DFT results

| Crystal | Symmetry | System | Theory | Remark | Result |
|---|---|---|---|---|---|
| strontium gold bromide SrAu2Br8 | No. 97 | - | r2SCAN+rVV10 shifted to the HSE06 gap | - | refractive index n (λ → ∞) 2.37; high-frequency dielectric constant 5.60; index of refraction at 589 nm 3.01; birefringence Δn at long wavelengths 0.362; birefringence (λ = 589 nm) 1.404; optical absorption edge at 1 μm⁻¹ (direct transitions only) 1.75 eV |
| intermetallic Ca2YSn9 | No. 123 | - | r²SCAN | - | calculated electronic band gap Eg with SOC included 0.00 eV |
| wurtz-stannite Ag2HgGeS4 | Pmn21 | - | MACE-MPA-0 (machine-learned potential) | - | formation energy per atom -0.23 eV atom⁻¹ |
| NaFe4As2 | R-3m | - | r2SCAN+DMFT at 600 K with a fixed double counting | - | resistivity change with the assumed scattering rate scaled by 0.1 3 %; thermoelectric power factor S²σ of the paramagnetic phase at 600 K from DMFT 0.2 μW/(cm K²); electronic contribution to the thermal conductivity at 600 K (DMFT) 6.38 W m⁻¹ K⁻¹ |
| orthorhombic CsS (101) with a tetragonal CuGaTe2 (110) overlayer, lattice match 2 | - | - | r2SCAN+rVV10 | - | ideal work of separation (W_sep) 0.467 J/m^2; closest atomic contact across the interface 2.30 Å; interfacial dipole shift 2.23 eV |
| LiTiO(AsO4) | Pnma | - | r²SCAN | - | ratio of bulk modulus to shear modulus 1.87; speed of longitudinal sound waves 6.77 km/s; shear sound velocity 3.78 km/s; mean acoustic wave velocity 4.21 km/s; Debye temperature 555 K; minimum lattice thermal conductivity 1.6 W m⁻¹ K⁻¹ |
| a-P0.6Zr0.4O2.3 on a monolayer WS2 substrate | - | - | r²SCAN | a learned potential made the glass; this method failed its lab check | insulator mass density ρ 3.006 g cm⁻³; electronic contribution to the insulator's dielectric constant 2.720 |
| K2ScInO4 | P2/m | on the lattice of K2TlInO4 | r²SCAN | - | lowest optical phonon frequency at Γ (imaginary shown as negative) 97.87 cm⁻¹; average high-frequency dielectric constant 3.662; mean long-wavelength refractive index 1.914 |
| cubic Rb2O (111) with a fluorite-type PtIn2 (111) overlayer | - | - | r2SCAN+rVV10 | this method failed a lab check: work of separation | ideal work of separation (W_sep) 1.02 J/m^2 |
| PtO | P42/mmc | holes | r2SCAN with spin–orbit coupling | The undoped crystal's own electrons and holes change the coefficient by 10 μV/K or more up to 10²⁰ per cm³ at 300 K, up to 10²¹ at 600 K and up to 10²¹ at 900 K, and the second set's often at heavier doping and lower temperature too. Those values hang on the overlap, and on giving electrons and holes the same relaxation time. r2SCAN can close a real gap | highest power factor normalised by the relaxation time at 300 K 19 ×10¹⁰ W/(m K² s); highest power factor normalised by the relaxation time at 600 K 54 ×10¹⁰ W/(m K² s); highest power factor normalised by the relaxation time at 900 K 74 ×10¹⁰ W/(m K² s) |
| β-Y2NCl3 | No. 12 | - | r²SCAN | - | u_rms(Cl) along a at 298 K 0.116 Å; u_rms(Cl) along b at 298 K 0.112 Å; rms thermal displacement of Cl atoms parallel to c at 298 K 0.112 Å |
| Cr3BO6 | No. 62 | - | r²SCAN | - | rigidity modulus 123 GPa; modulus of elasticity 310 GPa |
| calcium zinc gallium germanide Ca2Zn4Ga3Ge | No. 115 | - | r²SCAN | - | reflectivity at 450 nm 54 %; reflectivity at 550 nm 54 %; reflectivity at 633 nm 55 %; reflectivity at 650 nm 56 % |
| Sr3Ag8 | Immm | - | r²SCAN | - | mean Bader basin volume V_Bader of Sr 20.6 Å^3; mean Bader basin volume V_Bader of Ag 26.8 Å^3 |
| nickel tungsten selenide Ni2WSe4 | No. 121 | for T = 300 K | r2SCAN+rVV10 | - | a-axis lattice thermal conductivity of a single 100 nm grain 3.6 W m⁻¹ K⁻¹; grain-interior phonon thermal conductivity parallel to b at 100 nm grain size 3.6 W m⁻¹ K⁻¹; c-axis κph within one 100 nm crystallite 0.58 W m⁻¹ K⁻¹ |
| Cr4AlC2P | P-6m2 | - | r²SCAN | - | relative change in magnetic moment per unit volumetric strain, (dM/M)/(dV/V) 2.45; inverse volume compressibility 144 GPa |
| CdGe2O5 | P-1 | - | r2SCAN shifted to the HSE06 gap | - | refractive index n (λ → ∞) 1.89; high-frequency dielectric constant 3.59; index of refraction at 589 nm 1.93; birefringence Δn at long wavelengths 0.041; birefringence (λ = 589 nm) 0.042; constringence 40 |
| bismuth cobalt rhodium oxide BiCoRhO6 | No. 149 | - | r2SCAN+U | - | density of states at the Fermi energy 0.36 per eV per atom |
| sodium lanthanum copper sulfide NaLa2CuS4 | No. 63 | - | r2SCAN+rVV10 | - | E above hull 66 meV/atom; cohesive energy 5.11 eV atom⁻¹; density 4.17 g cm⁻³ |
| Ba3(BO3)2 | R-3c | holes | r2SCAN with spin–orbit coupling | The holes are so heavy that they may hop rather than move in bands, which the calculation assumes | thermoelectric power (TEP) at 300 K with doping of 1e+18 per cubic centimetre 872 μV K⁻¹; thermoelectric power (TEP) at 300 K with doping of 1e+19 per cubic centimetre 673 μV K⁻¹; thermoelectric power (TEP) at 300 K with doping of 1e+20 per cubic centimetre 475 μV K⁻¹; thermoelectric power (TEP) at 300 K with doping of 1e+21 per cubic centimetre 280 μV K⁻¹ |
| ZrSnSeS3 | No. 31 | for T = 300 K | r2SCAN+rVV10 | - | median group speed of heat-carrying modes in the direction of best heat conduction 2.8 km/s; median τ of heat-carrying phonons along the κ_max direction 8.1 ps |
| intermetallic Nb5Pt | No. 65 | - | r²SCAN | - | elastic tensor component C11 280 GPa; elastic tensor component C12 160 GPa; elastic tensor component C13 153 GPa; elastic tensor component C22 301 GPa; elastic tensor component C23 149 GPa; elastic tensor component C33 288 GPa |
| TiGeO4 | No. 14 | Cr dopant on a Ti site | r2SCAN with HSE06 band edges | - | (+2/+1) charge transition level below the CBM 3.21 eV; (+1/0) charge transition level above the VBM 0.92 eV; (+1/0) charge transition level below the CBM 2.30 eV; (0/-1) charge transition level above the VBM 1.55 eV; (0/-1) charge transition level below the CBM 1.67 eV |
| gallium uranium bromide GaUBr6 | No. 12 | - | r2SCAN+rVV10 | - | E above hull 139 meV/atom; cohesive energy 3.44 eV atom⁻¹; density 4.80 g cm⁻³; formation energy E_f calculated with spin–orbit coupling (SOC) -1.216 eV atom⁻¹ |
| AuInS | P21/c | - | r²SCAN | - | u_rms(Au) along a at 298 K 0.089 Å; u_rms(Au) along b at 298 K 0.094 Å; rms thermal displacement of Au atoms parallel to c at 298 K 0.130 Å; u_rms(In) along a at 298 K 0.092 Å; u_rms(In) along b at 298 K 0.097 Å; rms thermal displacement of In atoms parallel to c at 298 K 0.128 Å |
| gadolinium platinum aluminum silicide GdPt2AlSi | No. 129 | - | r²SCAN | - | Drude plasma frequency 4.11 eV; Fermi velocity vF (rms) 4.64 ×10⁵ m/s; product of resistivity and mean free path 14.6 ×10⁻¹⁶ Ω m²; smallest principal plasma frequency 3.25 eV; highest plasma frequency ωp in any direction 4.48 eV; product of resistivity and electron mean free path along the most favourable axis 12.3 ×10⁻¹⁶ Ω m² |
| In2Al2NAs3 | No. 38 | neutral As on the N site, 32-atom simulation cell, with respect to the elemental phases | HSE06 | doubtful: it includes the strain energy of another functional's geometry | E_f -1.29 eV |
| Na3LaY2Se6 | C2/m | - | r2SCAN+rVV10 | - | mean net atomic charge of Na from Bader analysis 0.86 e; mean net atomic charge of La from Bader analysis 1.84 e; mean net atomic charge of Y from Bader analysis 1.97 e; mean net atomic charge of Se from Bader analysis -1.39 e |
| SrSnOTe | No. 57 | - | r2SCAN with spin–orbit coupling | - | VB spin splitting 0.00 meV; α (VB spin splitting) 0.00 eV Å; magnitude of the conduction-band spin splitting 0.00 meV; CB spin-splitting coefficient α 0.00 eV Å |
| lithium thallium osmium chloride LiTlOsCl6 | No. 163 | - | r2SCAN+rVV10 | - | average volume per atom 26.2 Å3/atom |
| Cs2TlRuOF5 | No. 107 | - | r²SCAN | - | electron density-of-states effective mass 24 m_e; conduction-band effective DOS at 300 K 2.9e+21 cm⁻³; energy separation to the next conduction band of the same spin 0.00 eV; valence-band density-of-states effective mass 21 m_e; valence band effective density of states Nv at 300 K 2.5e+21 cm⁻³; E(VB) − E(VB−1) in the spin channel of the valence-band maximum 0.41 eV |
| cesium magnesium cadmium phosphide CsMg3CdP3 | No. 25 | - | PET-OMat-S (machine-learned potential) | - | Hill-averaged shear modulus GH 17.11 GPa; aggregate Young's modulus Y (VRH) 42.70 GPa; isotropic Poisson ratio (VRH) 0.247; vL (polycrystal) 3.936 km/s; polycrystalline transverse sound velocity 2.280 km/s; elastic Debye temperature θD 254.6 K |